Calculated properties

| Crystal | Space group | System | Functional | Highest power factor over relaxation time (300 K) [×10¹⁰ W/(m K² s)] | Highest power factor over relaxation time (600 K) [×10¹⁰ W/(m K² s)] | Highest power factor over relaxation time (900 K) [×10¹⁰ W/(m K² s)] |
|---|---|---|---|---|---|---|
| monoclinic NbGaO$_4$ | P2/c | conduction electrons | HSE06 + SOC | 16 | 42 | 58 |